Simulation summary

Measurements on Pb3Y (Pm-3m) find a band gap of 0 eV (L1_2, a metal, no gap).
Task: estimate the r²SCAN+rVV10 result for Pb3Y (Pm-3m).
Answer: calculated E_g 0.0 eV

Task: estimate the DFT-r2SCAN result for Mg2In5Bi (Pbam).
Answer: D(E_F) with spin-orbit interaction 0.44 per eV per atom

Q: What does r²SCAN+rVV10 with HSE06 band edges give for AgAlS2(110) deposited on cubic ZnS(110)?
A: The valence band step from ZnS to AgAlS2 is 0.250 eV and the conduction band step from ZnS to AgAlS2 is 0.0381 eV.

Q: What does r²SCAN+rVV10 give for Al2INaS3 (Cm) (under biaxial strain of -2.25% in the (001) plane, other dimensions fixed)?
A: The energy difference ΔE with respect to the unstrained lattice is 7.141 meV per atom and the ⟨σ_∥⟩ (tension positive) is -2.056 GPa.

Q: What does DFT-r2SCAN give for CFe2Ga2La (P4/mmm) (remark: metallic, and in good metals electrons carry most of the heat)?
A: The bulk/shear modulus ratio is 1.45, the longitudinal acoustic velocity is 5.55 km s⁻¹, the transverse sound velocity is 3.33 km s⁻¹, the average elastic wave velocity v_m is 3.68 km s⁻¹, the characteristic Debye temperature Θ is 442 K and the κ_ph,min is 1.1 W/m-K.

Q: What does PBEsol+SOC give for Cl5CrNa2O (Cm)?
A: The largest atomic spin magnetic moment is 1.055 Bohr magnetons and the maximum absolute m_orb over all atomic sites is 0.014 Bohr magnetons.

Q: What does DFT-r2SCAN give for CaBiGaO4 (Cmcm)?
A: The VB1–VB2 splitting is 0.00 eV.

Q: What does DFT-PBEsol give for Ag4HfSc (P4/mmm)?
A: The C33 is 206.9 GPa, the C44 is 63.03 GPa, the Drude ħω_p (rms average over x, y and z) is 3.257 eV, the in-plane Drude plasma frequency is 3.761 eV, the (ρλ)_avg over directions is 19.68 10⁻¹⁶ Ω m² and the (ρλ)_ab is 14.33 10⁻¹⁶ Ω m².